Computed values

Formula; Space group; Functional; Result; measured
double perovskite RuNiLa2O6; -; r²SCAN; computed smallest direct band-gap energy Eg,dir 0.41 eV; -
TiO2; Pnma; HSE06; "computed smallest direct band-gap energy Eg,dir 3.80 eV; computed band gap with SOC 3.80 eV"; "TiO2 (anatase, I41/amd): smallest direct gap = 3.5 eV; TiO2 (phase not stated): band gap = 3.2 eV (pure)"